Simulation summary

DFT-LDA run on ordered MgSe₀.₅S₀.₅ (No. 115), -1% uniaxial deformation along [100] finished: strain energy Es = 0.391 meV atom⁻¹, tension-positive uniaxial stress = -0.522 GPa
r2SCAN meta-GGA run on Cs2Hg2Br2I3Cl (Pm), -0.8% uniaxial strain along [001] finished: strain energy Es = 0.104 meV atom⁻¹, tension-positive uniaxial stress = -0.047 GPa
r2SCAN+rVV10 run on rock-salt PbSe (No. 225), +1% (110) biaxial strain finished: strain energy Es = 1.787 meV atom⁻¹, ⟨σ∥⟩ (tension positive) = 0.977 GPa
TM run on ordered YSc₀.₅In₀.₅N₂ (No. 65), -1.2% (001) biaxial strain finished: strain energy Es = 5.008 meV atom⁻¹, ⟨σ∥⟩ (tension positive) = -4.673 GPa
PET-OMAD-S+D3(BJ) (machine-learned potential) run on SnPtS₄ (No. 156), -1% (0001) biaxial strain (remark: doubtful: it relaxed to a cell whose proportions differ from the given one's by over 8%) finished: strain energy Es = 2.183 meV atom⁻¹, ⟨σ∥⟩ (tension positive) = -1.849 GPa
AM05 run on Li₂SiO₃ (No. 36), +2.4% uniaxial deformation along [010] finished: strain energy Es = 1.939 meV atom⁻¹, tension-positive uniaxial stress = 2.305 GPa
optPBE-vdW run on KAuO₂ (No. 63), +0.75% (001) biaxial strain finished: strain energy Es = 0.234 meV atom⁻¹, ⟨σ∥⟩ (tension positive) = 0.486 GPa
GGA-PBEsol run on NaLi2AcP2 (P-3m1), -3% biaxial strain in the (0001) plane finished: strain energy Es = 14.59 meV atom⁻¹, ⟨σ∥⟩ (tension positive) = -4.105 GPa